| crystal | symmetry | functional | remark | result |
|---|---|---|---|---|
| PtSn4-type IrSn₄ | - | SevenNet-0 (machine-learned potential) | - | volume of the conventional unit cell 480.0 Å³; number of formula units Z 4 |
| Na₃Ag₃MgBr₈ | R-3m | r2SCAN+rVV10 | - | cell volume (hexagonal axes) 1162 Å³; number of formula units Z 3 |
| rhombohedral Bi₂Se₃ | R-3m | GFN1-xTB (tight binding) | - | unit cell volume (hexagonal axes) 385.1 Å³; number of formula units Z 3 |
| K2FeNp3O12 | C2/m | r2SCAN meta-GGA | - | conventional cell volume (36 atoms) 616.0 Å³ |
| Sr2ZrMnO6 | Fm-3m | HSE06 hybrid DFT | not the ground state | conventional cell volume (Z = 4) 491.4 Å³; volume per atom 12.29 Å³ |
| Sb₂Te₂SeS | P-1 | HSE06 hybrid DFT | doubtful: this method may have relaxed the cell to another structure than the given one | unit cell volume 388.6 Å³; number of formula units Z 2 |
| WGaB | Cmcm | PET-MAD-S 1.6 (machine-learned potential) | - | volume of the conventional unit cell (12 atoms) 138.0 Å³ |
| SnZnO2 | P-6m2 | GGA-PBE | - | cell volume V 63.42 Å³; number of formula units Z 1 |
| LaInSi₂ | P-3m1 | PET-MAD-S 1.6 (machine-learned potential) | - | unit cell volume (8 atoms) 191.9 Å³; volume per atom 23.99 Å³ |
| Bi₂CrGeO₈ | P2₁/m | r2SCAN meta-GGA | - | volume of the unit cell (24 atoms) 360.5 Å³ |
| Nd₂Zn₅Sn | Cmcm | r2SCAN meta-GGA | - | unit cell volume (32 atoms) 658.2 Å³ |
| Y₄CN | Imma | r2SCAN meta-GGA | - | conventional cell volume 525.1 Å³; number of formula units Z 4 |